Computed values

Task: estimate the DFT (r2SCAN) result for the (103) surface of ThCo2Sn2 (space group P4/nmm).
Answer: work function Φ 4.18 eV

Task: estimate the r2SCAN+SOC result for ZnTe (space group #186).
Answer: spin-splitting energy ΔE (VB) 0.00 meV and conduction-band spin splitting 0.00 meV